Calculated properties

Task: estimate the r2SCAN+U result for copper selenate (P-1).
Answer: cell volume V (12 atoms) 164.8 Å³

Q: What does rev-vdW-DF2 give for ThNCl (P4/nmm)?
A: The volume of the unit cell is 115.4 Å³ and the number of atoms in the cell is 6.

Q: What does LDA give for Pb2SeTe (C2/m)?
A: The unit cell volume is 471.3 Å³ and the number of formula units Z is 4.

Task: estimate the SOGGA result for CoNi4 (Immm).
Answer: unit cell volume (10 atoms) 102.8 Å³